DFT results

Crystal & Space group & Theory & Result \\
\hline
Ca6PdO8 & Fm-3m & r2SCAN meta-GGA & cell volume V (60 atoms) 840.0 Å³; volume per atom 14.00 Å³ \\
ordered SrS0.25Se0.75 & P4/mmm & PET-OMAD-S (machine-learned potential) & cell volume V (8 atoms) 231.7 Å³ \\
C7H4BrNO & P2_1 & r2SCAN+D3(BJ) & cell volume V (Z = 2) 320.8 Å³ \\
Hf3Fe2Cu & P4/mmm & r2SCAN meta-GGA & cell volume V (6 atoms) 96.42 Å³; volume per atom 16.07 Å³ \\
Sn6S5Se & P-3m1 & PET-OMAD-S (machine-learned potential) & cell volume V (Z = 1) 288.6 Å³ \\
NaScIn2F6 & Fm-3m & DFT (PBE) & cell volume V 666.0 Å³; number of formula units Z 4; volume per atom 16.65 Å³ \\
Ba3In4O9 & R32 & r2SCAN meta-GGA & cell volume V (hexagonal axes) 740.3 Å³; number of formula units Z 3; volume per atom 15.42 Å³ \\
palladium ditelluride (PdTe2) & P-3m1 & r2SCAN+rVV10 & cell volume V (Z = 1) 73.38 Å³ \\
Rb2LiAs & Cmcm & r2SCAN+rVV10 & cell volume V (Z = 4) 529.4 Å³ \\
K2AuAlI6 & P4/mmm & SevenNet-0 (machine-learned potential) & cell volume V (Z = 1) 396.1 Å³ \\
MgMnSb2 & P4/nmm & DFT (PBEsol) & cell volume V (8 atoms) 172.7 Å³ \\
tetragonal pentamolybdenum trisilicide & I4/mcm & r2SCAN meta-GGA & cell volume V (32 atoms) 455.9 Å³ \\